formula, space group, case, method, remark, result
wurtzite GaN, P63mc, C on N's site, hybrid DFT (HSE06), -, no-phonon line energy for electron trapping by the defect in charge state 0 2.35 eV; structural relaxation energy after a defect of charge 0 captures an electron 0.57 eV; mean phonon energy E_ph for capture of an electron by the 0 charge state 63 meV; lower bound on the electron–phonon coupling strength (Huang–Rhys S) for electron capture at defect charge 0 9.0; classical barrier for electron capture by multiphonon emission at a center of charge 0 1.40 eV; PL band maximum ħω_max for radiative capture of a CBM electron in charge state 0 1.78 eV
orthorhombic PbB₄O₇, Pmn2₁, native lead interstitial, r²SCAN with HSE06 band edges, further charges may be stable, "zero-phonon line energy E_ZPL for capture of a hole by the defect with charge +1 3.59 eV; relaxation energy E_rel (hole capture, initial charge +1) 0.87 eV; average phonon energy ⟨ħω⟩ for hole trapping at a defect of charge +1 75 meV; free-to-bound emission peak (radiative hole capture, initial q = +1) 2.71 eV; full width at half maximum of the emission band at 300 K for hole capture at charge +1 0.64 eV"